Calculated properties

ScFeRh2 [Fm-3m] was studied in r2SCAN meta-GGA, where its average Bader volume of Sc equals 9.3 Å3, its average Bader volume of Fe equals 11.9 Å3 and its average Bader volume of Rh equals 19.1 Å3.

Sn<sub>2</sub>PtMg<sub>2</sub> [C2/m, monoclinic] was studied in r2SCAN meta-GGA, where its average Bader volume of Mg equals 7.2 Å3, its average Bader volume of Pt equals 33.1 Å3 and its average Bader volume of Sn equals 31.3 Å3.

Within r2SCAN+U, Mo<sub>3</sub>AlSr<sub>6</sub>O<sub>14</sub> [C2, monoclinic] is found to have an average Bader volume of Sr of 16.2 Å3, an average Bader volume of Al of 3.2 Å3, an average Bader volume of Mo of 9.7 Å3 and an average Bader volume of O of 13.4 Å3.

Au<sub>2</sub>Ba<sub>6</sub>S [Pnnm, orthorhombic] was studied in r2SCAN meta-GGA, where its average Bader volume of Ba equals 46.5 Å3, its average Bader volume of Au equals 57.2 Å3 and its average Bader volume of S equals 38.3 Å3.

Within r2SCAN+rVV10, C<sub>8</sub>H<sub>5</sub>ClO<sub>3</sub> [P2<sub>1</sub>/c, monoclinic] is found to have an average Bader volume of C of 8.7 Å3, an average Bader volume of H of 4.9 Å3, an average Bader volume of O of 16.6 Å3 and an average Bader volume of Cl of 28.8 Å3.

BiBa<sub>3</sub>O [Pm-3m, cubic] was studied in r2SCAN+rVV10, where its average Bader volume of Ba equals 29.0 Å3, its average Bader volume of Bi equals 55.7 Å3 and its average Bader volume of O equals 15.8 Å3.

RhY<sub>3</sub>Te [P2<sub>1</sub>/m, monoclinic] was studied in r2SCAN+rVV10, where its average Bader volume of Y equals 19.6 Å3, its average Bader volume of Rh equals 39.3 Å3 and its average Bader volume of Te equals 45.6 Å3.

Within r2SCAN meta-GGA, GaMnTa [Imma, orthorhombic] is found to have an average Bader volume of Ta of 17.1 Å3, an average Bader volume of Mn of 12.9 Å3 and an average Bader volume of Ga of 14.7 Å3.